DFT results

DFT-HSE06 gives Cs2ZnSnTe4 [I-42m] a conventional cell volume of 634.6 Å³, a number of formula units Z of 2 and a volume per atom of 39.66 Å³.
r2SCAN+U gives V4FeCuO12 [C2] a cell volume (36 atoms) of 482.4 Å³ and a volume per atom of 13.40 Å³.
DFT-PBEsol predicts that Ta3ScO9 [Pnma] has a unit-cell volume (52 atoms) of 574.0 Å³.
DFT-r2SCAN predicts that BaMg2Sc2N4 [P4/m] has a volume of the conventional unit cell (Z = 2) of 267.8 Å³.